Task: estimate the r²SCAN with HSE06 band edges result for chlorine incorporated on the oxygen sublattice (ClO) in monoclinic BiScO₃ (site 8f at 0.16 0.46 0.37, in the growth that favours it most).
Answer: formation energy with Fermi level in mid gap 1.63 eV

Task: estimate the r²SCAN+rVV10 with HSE06 band edges result for Al on Mg's site in Mg2In2Se5 (space group P-3m1) (in the growth that favours it most).
Answer: formation energy with Fermi level in mid gap -0.31 eV

Q: What does r²SCAN with HSE06 band edges give for a potassium-site vacancy (VK) in triclinic KNa₂P₃O₉ (space group P1̄, triclinic) (in the growth that favours it most) (remark: further charges may be stable)?
A: The formation energy with Fermi level in mid gap is -0.58 eV.

Q: What does r²SCAN+rVV10 with HSE06 band edges give for fluorine incorporated on the selenium sublattice (FSe) in 3R-MoSeS (space group R3m, rhombohedral) (in the growth that favours it most)?
A: The formation energy with Fermi level in mid gap is 1.34 eV.

Task: estimate the r²SCAN with HSE06 band edges result for a calcium-site vacancy (VCa) in hexagonal Ca₃SbBO₃ (space group P6₃/mmc, hexagonal) (site 4f at 1/3 2/3 0.61, in the growth that favours it most) (remark: further charges may be stable).
Answer: formation energy with Fermi level in mid gap 0.77 eV

Q: What does r²SCAN with HSE06 band edges give for an interstitial argon atom (Arᵢ) in B-Ta₂O₅ (in the growth that favours it most) (remark: further charges may be stable)?
A: The formation energy with Fermi level in mid gap is 5.04 eV.

Q: What does r²SCAN with HSE06 band edges give for carbon incorporated on the phosphorus sublattice (CP) in cubic Ga₇AlP₈ (space group F4̄3m, cubic) (site 16e at 0.38 0.38 0.38, in the growth that favours it most)?
A: The formation energy with Fermi level in mid gap is 1.15 eV.

Q: What does r²SCAN with HSE06 band edges give for lanthanum incorporated on the strontium sublattice (LaSr) in tetragonal BaSr₂F₆ (space group I4/mmm, tetragonal) (in the growth that favours it most) (remark: further charges may be stable)?
A: The formation energy with Fermi level in mid gap is -2.90 eV.

Task: estimate the r²SCAN with HSE06 band edges result for P on S's site in 10H-ZnS (space group P63mc) (site 2b at 1/3 2/3 0.88, in the growth that favours it most).
Answer: formation energy with Fermi level in mid gap 0.64 eV

Q: What does r²SCAN+rVV10 with HSE06 band edges give for Sb on Te's site in PtTeSe4 (space group C2/m) (in the growth that favours it most) (remark: further charges may be stable)?
A: The formation energy with Fermi level in mid gap is 0.04 eV.

Q: What does r²SCAN with HSE06 band edges give for carbon incorporated on the phosphorus sublattice (CP) in monoclinic Zn₂Ge₂As₃P (space group C2, monoclinic) (in the growth that favours it most)?
A: The formation energy with Fermi level in mid gap is 1.75 eV.

Q: What does r²SCAN with HSE06 band edges give for an interstitial lithium atom (Liᵢ) in orthorhombic Be₂PN₃ (space group Cmc2₁, orthorhombic) (in the growth that favours it most) (remark: further charges may be stable)?
A: The formation energy with Fermi level in mid gap is 2.49 eV.

Q: What does r²SCAN with HSE06 band edges give for interstitial oxygen (Oᵢ) in monoclinic GaNbO₄ (space group C2/m, monoclinic) (in the growth that favours it most)?
A: The formation energy with Fermi level in mid gap is 2.47 eV.

Task: estimate the r²SCAN+rVV10 with HSE06 band edges result for a selenium-site vacancy (VSe) in rhombohedral Zn₄TeSe₃ (space group R3m, rhombohedral) (site 3a at 0 0 0.56, in the growth that favours it most) (remark: further charges may be stable).
Answer: formation energy with Fermi level in mid gap 2.29 eV

Q: What does r²SCAN with HSE06 band edges give for a phosphorus-site vacancy (VP) in luzonite-type InGa₃P₄ (space group P4̄3m, cubic) (in the growth that favours it most)?
A: The formation energy with Fermi level in mid gap is 2.58 eV.

Task: estimate the r²SCAN with HSE06 band edges result for cobalt incorporated on the magnesium sublattice (CoMg) in orthorhombic Mg₂GaPN₄ (space group Pmn2₁, orthorhombic) (in the growth that favours it most).
Answer: formation energy with Fermi level in mid gap 1.45 eV

Task: estimate the r²SCAN+rVV10 with HSE06 band edges result for Si on N's site in C14H10N6S4Zn (space group P21212) (site 4c at 0.17 0.29 0.94, in equilibrium with the phases into which the crystal would decompose) (remark: further charges may be stable).
Answer: formation energy with Fermi level in mid gap 4.43 eV

Q: What does r²SCAN with HSE06 band edges give for Al on S's site in CaAl4S7 (space group Pmn21) (site 4b at 0.24 0.82 0.35, in the growth that favours it most) (remark: further charges may be stable)?
A: The formation energy with Fermi level in mid gap is 2.43 eV.

Task: estimate the r²SCAN with HSE06 band edges result for interstitial bismuth (Biᵢ) in monoclinic Bi₄Ti₃O₁₂ (in the growth that favours it most) (remark: From another starting structure this defect rearranged the whole cell, so a lower form exists, its energies are upper limits, and its levels may be wrong).
Answer: formation energy with Fermi level in mid gap 3.12 eV

Q: What does r²SCAN with HSE06 band edges give for interstitial H in Cu2InAlS4 (space group I-4) (in the growth that favours it most)?
A: The formation energy with Fermi level in mid gap is 1.76 eV.

Task: estimate the r²SCAN with HSE06 band edges result for lithium incorporated on the calcium sublattice (LiCa) in orthorhombic Ca₂SnO₄ (space group Pbam, orthorhombic) (in the growth that favours it most).
Answer: formation energy with Fermi level in mid gap 0.88 eV

Task: estimate the r²SCAN with HSE06 band edges result for an interstitial hydrogen atom (Hᵢ) in antiferrodistortive SrTiO₃ (in the growth that favours it most) (remark: By its imaginary polar vibration the perfect crystal would distort at 0 K, and these numbers are for the undistorted form).
Answer: formation energy with Fermi level in mid gap 0.46 eV

Q: What does r²SCAN with HSE06 band edges give for fluorine incorporated on the oxygen sublattice (FO) in pseudowollastonite-type SrSiO₃ (site 8f at 0.22 0.41 0.38, in the growth that favours it most)?
A: The formation energy with Fermi level in mid gap is 0.13 eV.

Task: estimate the r²SCAN+rVV10 with HSE06 band edges result for a zinc-site vacancy (VZn) in monoclinic HgZn₂Se₃ (space group Cc, monoclinic) (site 4a at 0.0 0.25 0.51, in the growth that favours it most).
Answer: formation energy with Fermi level in mid gap 1.13 eV

Q: What does r²SCAN+rVV10 with HSE06 band edges give for germanium incorporated on the phosphorus sublattice (GeP) in hexagonal SrIn₂P₂ (space group P6₃/mmc, hexagonal) (in the growth that favours it most)?
A: The formation energy with Fermi level in mid gap is 0.09 eV.

Task: estimate the r²SCAN with HSE06 band edges result for a bromine antisite on the oxygen site (BrO) in rhombohedral K₃B₆O₁₀Br (space group R3m, rhombohedral) (site 9b at 0.22 0.78 0.49, in the growth that favours it most).
Answer: formation energy with Fermi level in mid gap 3.31 eV

Task: estimate the r²SCAN with HSE06 band edges result for a sulfur-site vacancy (VS) in tetragonal PtS (space group P4₂/m, tetragonal) (in the growth that favours it most) (remark: further charges may be stable).
Answer: formation energy with Fermi level in mid gap 2.84 eV

Task: estimate the r²SCAN+rVV10 with HSE06 band edges result for an oxygen-site vacancy (VO) in dehydroxylated pyrophyllite (Al₂Si₄O₁₁) (site 1a at 0 0 0, in the growth that favours it most).
Answer: formation energy with Fermi level in mid gap 1.38 eV

Q: What does r²SCAN+rVV10 with HSE06 band edges give for S on Se's site in As2Se2S (space group C2/m) (site 4i at 0.27 0 0.33, in the growth that favours it most)?
A: The formation energy with Fermi level in mid gap is 0.10 eV.

Q: What does r²SCAN with HSE06 band edges give for lithium incorporated on the mercury sublattice (LiHg) in tetragonal HgZnS₂ (space group P4̄m2, tetragonal) (in the growth that favours it most)?
A: The formation energy with Fermi level in mid gap is 0.08 eV.

Q: What does r²SCAN with HSE06 band edges give for germanium incorporated on the phosphorus sublattice (GeP) in tetragonal BaSi₂P₂ (space group P4₂mc, tetragonal) (in the growth that favours it most)?
A: The formation energy with Fermi level in mid gap is 1.10 eV.

Task: estimate the r²SCAN+rVV10 with HSE06 band edges result for a sulfur-site vacancy (VS) in rhombohedral YAuS₂ (space group R3̄m, rhombohedral) (in the growth that favours it most).
Answer: formation energy with Fermi level in mid gap 2.31 eV